DFT results

## orthorhombic ordered Mg₀.₂₅Cd₀.₂₅Zn₀.₂₅Hg₀.₂₅Te [Pmm2]
r²SCAN results
longest distance from Te to its first shell of neighbours: 2.835 Å